Simulation summary

compound  symmetry  functional  result
Al3Cu2  P-3m1  TM  conventional cell volume 71.69 Å³; number of atoms in the cell 5; volume per atom 14.34 Å³
GaIn2Ti9  P4/mmm  r²SCAN  cell volume (Z = 1) 216.7 Å³
Si4GeC3  Pm  GFN1-xTB (tight binding)  unit cell volume 113.4 Å³; number of atoms in the cell 8
GaAlYLa  I-4m2  PET-OMAD-S (machine-learned potential)  unit cell volume (Z = 2) 192.1 Å³; volume per atom 24.02 Å³